{"compound": "tetragonal AlCs₂LuO₄", "space_group": "I4̄, #82", "method": "r2SCAN meta-GGA", "unit cell volume (Z = 2) [Å³]": 316.3}
{"compound": "tetragonal Cd₄Se₃Te", "space_group": "I4̄2m, #121", "method": "r2SCAN meta-GGA", "unit cell volume [Å³]": 485.6, "number of formula units Z": 2}
{"compound": "Ba2HfO4", "space_group": "I4/mmm", "method": "DFT (PBEsol)", "unit cell volume (Z = 2) [Å³]": 230.8}
{"compound": "Ga2TeSe", "space_group": "P3m1", "method": "PBEsol+D3(BJ)", "unit cell volume [Å³]": 204.4, "number of formula units Z": 2}
{"compound": "tetragonal Bi₃Ca₈CoN₃", "space_group": "P4/mmm, #123", "method": "r2SCAN+rVV10", "unit cell volume (Z = 1) [Å³]": 331.2, "volume per atom [Å³]": 22.08}
{"compound": "monoclinic CuInO₈W₂", "space_group": "C2/c, #15", "method": "HSEsol", "unit cell volume (48 atoms) [Å³]": 548.6}
{"compound": "Ca3Ga3Si2SbO14", "space_group": "P321", "method": "DFT (PBEsol)", "unit cell volume [Å³]": 283.3, "number of atoms in the cell": 23}
{"compound": "cubic AlCrFeRu", "space_group": "F4̄3m, #216", "method": "DFT-LDA", "unit cell volume [Å³]": 186.6, "number of formula units Z": 4}
{"compound": "KLi2Sb", "space_group": "R-3m", "method": "r2SCAN meta-GGA", "unit cell volume (hexagonal axes) [Å³]": 334.9, "number of formula units Z": 3, "volume per atom [Å³]": 27.91}
{"compound": "V3Sb2", "space_group": "C2/m", "method": "r2SCAN meta-GGA", "unit cell volume (Z = 4) [Å³]": 374.4}
{"compound": "MgCdGe2O4", "space_group": "P4mm", "method": "DFT (PBEsol)", "unit cell volume [Å³]": 120.6, "number of formula units Z": 1}
{"compound": "GaAlO3", "space_group": "R-3", "method": "DFT (PBE)", "unit cell volume (hexagonal axes) [Å³]": 282.5, "number of atoms in the cell": 30}